DFT results

| Compound | Symmetry | Method | Remark | Result |
|---|---|---|---|---|
| SbSiTe3 | R3m | r2SCAN+rVV10 | - | volume of the conventional unit cell (hexagonal axes, 15 atoms) 436.2 Å³ |
| V2Mn3Ru3 | R3m | r2SCAN | - | volume of the conventional unit cell (hexagonal axes, 24 atoms) 323.3 Å³ |
| alpha-cobalt | P6<sub>3</sub>/mmc, #194 | LDA | - | volume of the conventional unit cell 20.22 Å³; number of atoms in the cell 2; volume per atom 10.11 Å³ |
| diruthenium phosphide (Ru<sub>2</sub>P) | Fm-3m, #225 | LDA | - | volume of the conventional unit cell (Z = 4) 163.4 Å³ |
| KNiZn3F9 | P-6c2 | PBE+U | - | volume of the conventional unit cell (Z = 2) 499.2 Å³ |
| TiTaC<sub>2</sub> | I4<sub>1</sub>/amd, #141 | r2SCAN | - | volume of the conventional unit cell (16 atoms) 170.3 Å³ |
| AuSnSb | F-43m, #216 | r2SCAN | - | volume of the conventional unit cell (Z = 4) 313.8 Å³; volume per atom 26.15 Å³ |
| LaNiO3 | P-62c | r2SCAN | - | volume of the conventional unit cell (Z = 4) 229.4 Å³ |
| ScCoBC | Pmc2<sub>1</sub>, #26 | PBEsol | - | volume of the conventional unit cell (24 atoms) 257.7 Å³; volume per atom 10.74 Å³ |
| manganese sulfide (MnS) | Fm-3m, #225 | PBE | doubtful | volume of the conventional unit cell (Z = 4) 135.4 Å³; volume per atom 16.92 Å³ |
| Sc<sub>2</sub>B<sub>3</sub>C | Imm2, #44 | HSE06 | - | volume of the conventional unit cell (Z = 2) 112.2 Å³; volume per atom 9.352 Å³ |
| ScWCu<sub>2</sub>C | P1, #1 | r2SCAN | - | volume of the conventional unit cell 397.8 Å³; number of atoms in the cell 30 |
| HgP<sub>2</sub> | P4<sub>3</sub>2<sub>1</sub>2, #96 | PET-MAD-S 1.6 (machine-learned potential) | - | volume of the conventional unit cell (24 atoms) 558.9 Å³ |
| CsBaMg<sub>2</sub>F<sub>7</sub> | P4/mmm, #123 | r2SCAN | - | volume of the conventional unit cell (11 atoms) 175.4 Å³ |
| NbB4 | Immm | r2SCAN | - | volume of the conventional unit cell 91.15 Å³; number of atoms in the cell 10 |
| HfZr2PtS8 | C2/m | SevenNet-0 (machine-learned potential) | - | volume of the conventional unit cell 541.6 Å³; number of atoms in the cell 24 |